Compound  Symmetry  Theory  Result
TiHfSr2O6  P4/mmm  DFT-PBEsol  cell volume 128.6 Å³; number of formula units Z 1; volume per atom 12.86 Å³
portlandite (CaO2H2)  -  PBE0  cell volume V 55.80 Å³; number of formula units Z 1
WZnAl2  I-4m2  optPBE-vdW  unit cell volume 119.7 Å³; number of atoms in the cell 8
HgOS  Ama2  r2SCAN+rVV10  volume of the unit cell 919.7 Å³; number of atoms in the cell 48
ZnCu2SiS2Te2  Fmm2  hybrid DFT (HSE06)  unit cell volume 715.2 Å³; number of atoms in the cell 32
TaMnO4  P2/c  hybrid DFT (HSE06)  unit cell volume (12 atoms) 130.3 Å³; volume per atom 10.86 Å³
A15 AuTi3  -  r2SCAN+rVV10  unit cell volume (8 atoms) 130.4 Å³
HoMn2Si2  I4/mmm  DFT-PBEsol  cell volume V (10 atoms) 150.0 Å³